DFT results

Hf4TaC5 (R-3m, #166) | PBEsol | unit-cell volume (hexagonal axes, Z = 3) 357.9 Å³
CsN5 (cesium pentazolate) (I4cm, #108) | HSE06 | unit-cell volume 448.3 Å³ | number of formula units Z 4 | volume per atom 18.68 Å³
Sb (antimony) (P63/mmc, #194) | PBEsol | unit-cell volume (2 atoms) 52.18 Å³
LiGaS2 (lithium gallium sulfide) (P-3m1, #164) | PBE | unit-cell volume 67.33 Å³ | number of formula units Z 1
BaCdPF (P4/nmm, #129) | r2SCAN+rVV10 | unit-cell volume (8 atoms) 176.6 Å³ | volume per atom 22.08 Å³
SnGe (F-43m, #216) | CHGNet 0.3.0 (machine-learned potential) | unit-cell volume 243.4 Å³ | number of formula units Z 4
YZr3Al8 (R3m, #160) | SOGGA | unit-cell volume (hexagonal axes, 36 atoms) 642.9 Å³
Cs4Rb4ZnHgBi4 (C2/m) | PET-MAD-S 1.6 (machine-learned potential) | unit-cell volume (28 atoms) 1528 Å³ | volume per atom 54.56 Å³
FeB-type titanium monosilicide | PET-OMat-S (machine-learned potential) | unit-cell volume (Z = 4) 119.6 Å³ | volume per atom 14.95 Å³
SnO2 (stannic oxide) (C2/m, #12) | r2SCAN | unit-cell volume 336.5 Å³ | number of atoms in the cell 24
KLiSe (Pnma, #62) | optPBE-vdW | unit-cell volume (12 atoms) 292.9 Å³
Hg2Al3InSe8 (C2, #5) | PW91 | unit-cell volume 774.5 Å³ | number of formula units Z 2 | volume per atom 27.66 Å³
Au5InSb (P4/mmm, #123) | optB86b-vdW | unit-cell volume 142.6 Å³ | number of formula units Z 1 | volume per atom 20.37 Å³
AsTe2 (P-3m1, #164) | PET-OMat-S (machine-learned potential) | unit-cell volume 84.98 Å³ | number of atoms in the cell 3
AgAl4 (C2/m) | PET-MAD-S 1.6 (machine-learned potential) | unit-cell volume (10 atoms) 161.5 Å³
NaBaNbO4 (P-3m1, #164) | PBE | unit-cell volume (Z = 2) 247.1 Å³ | volume per atom 17.65 Å³